Computed values

crystal & symmetry & case & method & E_C − E_D (HSE06) [eV] & HSE06 defect acceptor level above the VBM [eV] & HSE06-calculated depth ΔE of the deepest defect level from the closer of E_c and E_v [eV] \\
\hline
MoCa₂O₅ & C2, No. 5 & S interstitial & the study of a defect in HSE06 (with r2SCAN's lattice and size correction) & 2.20 & 3.70 & 2.20 \\
NbBiO₄ & P2/c, No. 13 & Nb-site Zr & the study of a defect in HSE06 (with r2SCAN's lattice and size correction) & 3.28 & 0.07 & 0.07 \\
Si₂ON₂ & Cmc2₁, No. 36 & Al interstitial & the study of a defect in HSE06 (with r2SCAN's lattice and size correction) & 1.73 & 4.86 & 2.40 \\
P4S6 & P21/c & Ge on P's site & the study of a defect in HSE06 (with r2SCAN+rVV10's lattice and size correction) & 1.71 & 1.36 & 1.36 \\